Simulation summary

crystal	space group	theory	density of electronic states at ε_F [per eV per atom]
Li2ZrAs2	P-3m1	DFT-r2SCAN	0.054
NiZnGa4	P4/mcc, no. 124	DFT-r2SCAN	0.35
RhPd4Al5	P4/mmm	DFT-r2SCAN	0.34
AgPb2TeO6	R3, no. 146	DFT-r2SCAN	0.11
BaIrIn3	Pnma, no. 62	DFT-r2SCAN	0.54